Computed values

compound  symmetry  case  theory  result
BaPd2InSn  P4/nmm, #129  -  r2SCAN meta-GGA  mass density 7.88 g/cm3; E_hull (compound itself excluded from the hull) 4 meV per atom; crystal binding energy relative to isolated atoms 3.90 eV atom⁻¹; DOS at E_F 0.63 per eV per atom
K2BaO2(0001) surface  P-3m1, #164  -  r2SCAN+rVV10  E_surf 0.20 J/m^2
zinc-blende ZnS  F-43m  +3% shear strain between [110] and [001]  WC  total energy per atom referenced to zero strain 2.329 meV per atom; shear stress 1.381 GPa
LuMgAg  P-62m, #189  -  r2SCAN meta-GGA  G 18 GPa; tensile modulus 50 GPa
NiMnN2  R-3m  -  r2SCAN meta-GGA  largest atom-resolved magnetic moment 2.80 μ_B; saturation magnetisation μ_0M_s 0.00 T; magnitude of the spin polarisation of the Fermi-level density of states 0.0 %; E(lowest non-FM order) − E(FM) -52.9 meV per magnetic atom
KRh2As2  I4/mmm, #139  -  r2SCAN meta-GGA  solar-weighted absorptance of a planar surface 60 %; plasmonic quality factor −ε_1/ε_2 at 633 nm 0.00; R(633 nm) 35 %
PuNiAl  P-62m  -  r2SCAN meta-GGA  mass density 10.27 g/cm3; E_hull (compound itself excluded from the hull) 13 meV per atom; crystal binding energy relative to isolated atoms 4.30 eV atom⁻¹; DOS at E_F 0.79 per eV per atom
Lu3Mg2Sb3O14  R-3m, #166  ion: Cu, by: interstitial, directions: 1  r2SCAN (on a learned potential's structures, which DFT didn't relax again where its forces were small, with any size correction from that potential's own relaxations)  Cu interstitial migration barrier 1.34 eV